{"formula": "F5 Rh1 Zn1", "sg": "C2/c, #15", "case": "antisite Rh on the Zn sublattice (RhZn)", "xc": "DD-RSH-CAM", "(0/+) level relative to the valence band maximum [eV]": 3.54, "(0/+) level's depth below the conduction band minimum [eV]": 3.10}
{"formula": "Co2 Ru1 V1", "sg": "P4/mmm, #123", "xc": "BEEF-vdW", "minimum optical phonon frequency ω_min at the Γ point (imaginary modes negative) [cm^-1]": 171.8}
{"formula": "clausthalite (PbSe)", "experiment": "bulk modulus = 50 GPa", "xc": "PBEsol", "bulk modulus K [GPa]": 54}
{"formula": "Co3 Cr1 Ta2", "sg": "R-3m, #166", "xc": "PBEsol", "C33 [GPa]": 489.2, "C44 [GPa]": 113.2, "highest zone-center phonon frequency of the computed cell [cm^-1]": 357.2, "ν (Hill average)": 0.285, "polycrystalline longitudinal sound velocity [km/s]": 5.894, "polycrystalline shear wave velocity [km/s]": 3.232}
{"formula": "Sc17Ti18N36", "sg": "C2/m", "xc": "r2SCAN, from the optical spectrum", "plasma frequency of the conduction electrons [eV]": 3.93}
{"formula": "B1 Cs1 Np1 S4", "sg": "P21/m, #11", "xc": "r2SCAN", "energy separation between the spin-up and spin-down valence band maxima [eV]": 0.14, "E_CBM(opposite spin) − E_CBM [eV]": 0.83}
{"formula": "O2 Pd1", "sg": "R-3m, #166", "xc": "r2SCAN+rVV10", "me* (DOS) [m_e]": 2.9, "NC (300 K) [cm⁻³]": 1.3e+20, "splitting between the lowest and second-lowest conduction bands [eV]": 1.21, "mh* [m_e]": 4.5, "density of states effective mass of holes [m_e]": 15, "300 K effective density of valence-band states NV [cm⁻³]": 1.5e+21}
{"formula": "chalcopyrite CdGeAs2", "sg": "I-42d, #122", "case": "at 600 K", "xc": "r2SCAN+rVV10", "lattice component of thermal conductivity (κl) [W/m·K]": 3.0, "isotopically pure κph [W/m·K]": 3.0, "lattice thermal conductivity including grain-boundary scattering (100 nm grains) [W/m·K]": 1.7, "phonon thermal diffusivity Dph [mm²/s]": 1.8, "constant-volume volumetric heat capacity ρc_v [MJ/(m³ K)]": 1.64, "Cv-weighted anharmonic phonon linewidth as % of frequency": 3.1}
{"formula": "L12 PdCu3", "case": "+1.5% uniaxial strain along [110], other dimensions held", "experiment": "unstrained PdCu3 (Fm-3m): band gap = 0 eV (a metal, no gap)", "xc": "r2SCAN", "computed energy band gap [eV]": 0.00}
{"formula": "Ca3 Cd1 O4", "sg": "Pmmm, #47", "case": "-0.5% biaxial strain in the (001) plane", "xc": "PBEsol", "minimum optical phonon frequency ω_min at the Γ point (imaginary modes negative) [cm^-1]": 106.2, "⟨ε∞⟩": 4.359, "isotropically averaged refractive index n(λ → ∞)": 2.088}
{"formula": "Ga4 La2 Sc3", "sg": "P21/c, #14", "xc": "r2SCAN", "computed energy band gap [eV]": 0.00}
{"formula": "amorphous antimony-selenium-sulfur (18 at.% Sb, 53 at.% Se and 29 at.% S)", "xc": "r2SCAN+rVV10", "remark": "a learned potential made the glass; this method failed its lab check; its conductivities tend to be low", "Allen–Feldman thermal conductivity κAF at 300 K [W/m·K]": 0.134, "thermal diffusivity α at 300 K [mm²/s]": 0.101}